Computed values

Within HSE06 + SOC, conduction electrons in Al$_{2}$La$_{6}$SiS$_{14}$ in P3 is found to have a Seebeck coefficient at 900 K and a carrier concentration of 1e+18 cm⁻³ of -641 uV/K, a Seebeck coefficient at 900 K and a carrier concentration of 1e+19 cm⁻³ of -443 uV/K, a Seebeck coefficient at 900 K and a carrier concentration of 1e+20 cm⁻³ of -247 uV/K and a Seebeck coefficient at 900 K and a carrier concentration of 1e+21 cm⁻³ of -63 uV/K. Cd$_{2}$PdMg$_{6}$ in P-62m was studied in r2SCAN meta-GGA, where its E$_{f}$ equals -0.2 eV atom⁻¹. Within r2SCAN meta-GGA, Ti$_{2}$HfAg$_{2}$S$_{6}$ in P-31m is found to have an E$_{f}$ of -1.2 eV atom⁻¹. Within r2SCAN meta-GGA, Pd$_{4}$Sr$_{3}$Si$_{2}$ in C2/m is found to have an average QTAIM charge of Sr of 1.35 e, an average QTAIM charge of Pd of -0.96 e and an average QTAIM charge of Si of -0.11 e. Al$_{3}$Ir$_{2}$NiZrHf$_{2}$ in Amm2 was studied in r2SCAN meta-GGA, where its Fermi-level DOS including spin-orbit effects equals 0.43 per eV per atom and its cohesive energy with SOC equals 5.99 eV atom⁻¹. LaAg in Cmcm was studied in r2SCAN meta-GGA, where its N_5d(E$_{F}$) of La in states/(eV·La atom) equals 1.29, its N_4f(E$_{F}$) of La in states/(eV·La atom) equals 0.14 and its N_4d(E$_{F}$) of Ag in states/(eV·Ag atom) equals 0.041. AgLa$_{2}$O$_{2}$ in I4/mmm was studied in r2SCAN meta-GGA, where its NN La–O separation equals 2.38 Å and its NN Ag–La separation equals 3.56 Å. Fe$_{3}$BaTl$_{2}$F$_{12}$ in C2/m was studied in r2SCAN+U, where its principal EFG component V$_{zz}$ at the Tl site equals -11.9 ×10²¹ V/m², its asymmetry parameter of the electric field gradient at Tl equals 0.20, its principal EFG component V$_{zz}$ at the Ba site equals 8.29 ×10²¹ V/m², its asymmetry parameter of the electric field gradient at Ba equals 0.80, its Ba NQCC (absolute value) equals 47.3 MHz and its highest Ba NQR frequency equals 26.1 MHz.